Computed values

rigid-ion Morse (force field) run on rutile SnO2 (P42/mnm), -1% biaxial strain in the (001) plane finished: E_strained − E_unstrained = 3.070 meV per atom, ⟨σ∥⟩ (tension positive) = -4.191 GPa
SevenNet-l3i5 (machine-learned potential) run on ScPb2TaO6 (Amm2, orthorhombic), +2.4% biaxial strain in the (010) plane finished: E_strained − E_unstrained = 9.744 meV per atom, ⟨σ∥⟩ (tension positive) = 4.381 GPa
DFT (LDA) run on AlB2P2As (I-4m2), +1.5% uniaxial strain along [001], other dimensions held finished: E_strained − E_unstrained = 2.616 meV per atom, axial stress under uniaxial loading (tensile positive) = 3.796 GPa
Stillinger-Weber (force field) run on CdZnSSe (P3m1, trigonal), +3.6% uniaxial strain along [0001], other dimensions held finished: E_strained − E_unstrained = 11.58 meV per atom, axial stress under uniaxial loading (tensile positive) = 4.282 GPa
EAM (force field) run on NiAl7 (Cmmm), -2% uniaxial strain along [100] finished: E_strained − E_unstrained = 1.672 meV per atom, axial stress under uniaxial loading (tensile positive) = -1.595 GPa
SevenNet-0 (machine-learned potential) run on BaAlGeH (P3m1, trigonal), -0.8% uniaxial strain along [0001] finished: E_strained − E_unstrained = 0.148 meV per atom, axial stress under uniaxial loading (tensile positive) = -0.271 GPa
DFT (LDA) run on cubic BAs (F-43m, cubic), +1.6% uniaxial strain along [001] finished: E_strained − E_unstrained = 2.690 meV per atom, axial stress under uniaxial loading (tensile positive) = 4.095 GPa
PET-MAD-S 1.6 (machine-learned potential) run on InAlN2 (R3m), -0.5% biaxial strain in the (0001) plane finished: E_strained − E_unstrained = 0.738 meV per atom, ⟨σ∥⟩ (tension positive) = -1.851 GPa
GFN1-xTB (tight binding) run on white tin (Sn), -0.8% biaxial strain in the (001) plane finished: E_strained − E_unstrained = 2.364 meV per atom, ⟨σ∥⟩ (tension positive) = -2.157 GPa
PET-OMat-S (machine-learned potential) run on face-centered cubic Ir, +6.75% shear strain between [001] and [110] finished: E_strained − E_unstrained = 52.34 meV per atom, τ_shear = 17.04 GPa
PET-MAD-S 1.6 (machine-learned potential) run on fcc Pd, +1.5% biaxial strain in the (001) plane finished: E_strained − E_unstrained = 1.565 meV per atom, ⟨σ∥⟩ (tension positive) = 1.187 GPa
MACE-MPA-0 (machine-learned potential) run on V (Im-3m), +1.5% biaxial strain in the (110) plane finished: E_strained − E_unstrained = 1.758 meV per atom, ⟨σ∥⟩ (tension positive) = 1.360 GPa
Stillinger-Weber (force field) run on Zn8S5Se3 (P3m1), -1% uniaxial strain along [1-100] finished: E_strained − E_unstrained = 0.540 meV per atom, axial stress under uniaxial loading (tensile positive) = -0.819 GPa
Vashishta (force field) run on ZB InP, -0.75% biaxial strain in the (001) plane finished: E_strained − E_unstrained = 0.856 meV per atom, ⟨σ∥⟩ (tension positive) = -0.728 GPa
DFT-r2SCAN run on HfZr2TiO8 (Cm), -2.4% uniaxial strain along [100] finished: E_strained − E_unstrained = 2.836 meV per atom, axial stress under uniaxial loading (tensile positive) = -2.666 GPa
DFT-PBE run on layered LiRhO2, -3% biaxial strain in the (0001) plane finished: E_strained − E_unstrained = 15.73 meV per atom, ⟨σ∥⟩ (tension positive) = -8.576 GPa